Computed values

formula; space group; system; functional; remark; result
AlInP₂; I-42d, tetragonal; (001) biaxial strain, ε = -1.5%; GFN1-xTB (tight binding); -; lowest optical phonon frequency at Γ (imaginary shown as negative) 68.07 1/cm
ZnBa₅I₄; I4/m, tetragonal; -; HSE; -; maximum absolute local magnetic moment on Zn (atomic-sphere integration) 0.18 Bohr magnetons
4H-aluminum nitride; -; Al_N, at (0, 0, 0.31), Wyckoff 2a; r2SCAN with HSE06 band edges; further charges may be stable; "number of unpaired electrons in the +4 charge state 0.00; number of unpaired electrons in the +3 charge state 1; number of unpaired electrons in the +2 charge state 2; number of unpaired electrons in the +1 charge state 1; number of unpaired electrons in the 0 charge state 0.00; number of unpaired electrons in the -1 charge state 1"
Sn2VO5; P21/c; -; r2SCAN+U+rVV10; -; ΔHf -2.08 eV/atom
Sn₂Y; Cmcm, orthorhombic; (130) slab; r²SCAN; -; surface energy γ 0.89 J m⁻²
GaNiSrBa; R3m, rhombohedral; -; r2SCAN+rVV10; -; ρλ along the worst axis 45.4 ×10⁻¹⁶ Ω m²
WY₆O₁₂; R-3, rhombohedral; C_O, Wyckoff site 18f, x = 0.04, y = 0.18, z = 0.89; r2SCAN with HSE06 band edges; further charges may be stable; PL FWHM (300 K, hole capture, initial charge -2) 0.61 eV
Cr3Si-type Nb₃Si; -; -; r²SCAN; -; "temperature coefficient of resistance (TCR) at room temperature 0.36 % per K; specific electrical resistance at 77 K 17 μΩ cm; ρ_wire (8 nm, 300 K, best of three axes) 120 μΩ cm; 300 K current-weighted mean free path of conduction electrons 0.92 nm; τ_Drude (300 K) 2.6 fs; electronic thermal conductivity from the Wiedemann–Franz law at room temperature 6.5 W/m-K"
C₆H₁₀EuN₃O₁₁P₂; C2/c, monoclinic; -; r2SCAN+rVV10; -; "square root of the a-axis mean-square displacement of Eu at 298 K 0.091 Å; u_rms(Eu) along b at 298 K 0.112 Å; r.m.s. amplitude of thermal vibration of Eu along the c-axis at T = 298 K 0.082 Å; square root of the a-axis mean-square displacement of C at 298 K 0.123 Å; u_rms(C) along b at 298 K 0.149 Å; r.m.s. amplitude of thermal vibration of C along the c-axis at T = 298 K 0.106 Å"
I4/mmm TiGa₃(001)/Cmc2₁ K₂Se₃(010) interface; -; -; r2SCAN+rVV10; -; "shortest interfacial contact distance 2.41 Å; dipole-induced potential shift at the interface 0.24 eV"
UTlLiS₃; Cmcm, orthorhombic; -; r²SCAN; -; "6s-projected electron count per Tl site in the occupied bands 1.9; band center ε_6s − E_VBM of occupied Tl states -4.89 eV; 6p-projected electron count per Tl site in the occupied bands 0.8; 6d-projected electron count per U site in the occupied bands 2.4; 5f-projected electron count per U site in the occupied bands 2.9; band center ε_5f − E_VBM of occupied U states -0.81 eV"
Ga₄Ti₂Ho; I4/mmm, tetragonal; (110) slab, HoGa₂-terminated, with Ga beneath and, on the other side, Ga-terminated, with 2 Ti beneath; r²SCAN; -; "mean surface energy γ 1.54 J m⁻²; isotropic part of the mean tensile surface stress 2.1 N/m"
Hg3ZrSe2Cl6; P21/c; neutral Hg vacancy (site 2 of 2), 24-atom cell; r²SCAN; -; theoretical energy gap between occupied and unoccupied states 1.148 eV
LaInF6; Fm-3m; (100) surface, ending in F over LaInF4, from the bulk band edges; r²SCAN; -; surface ionization energy 10.35 eV
Sr2UAmO6; P21/c; -; r2SCAN+U; -; "magnetic moment at the U site 0.95 Bohr magnetons; magnetic moment at the Am site 5.36 Bohr magnetons"
ZnCu₂RuY₄; R-3m, rhombohedral; -; r²SCAN; -; "Bader partial charge averaged over Y sites 1.50 e; Bader partial charge averaged over Ru sites -2.14 e; Bader partial charge averaged over Cu sites -1.27 e; Bader partial charge averaged over Zn sites -1.33 e"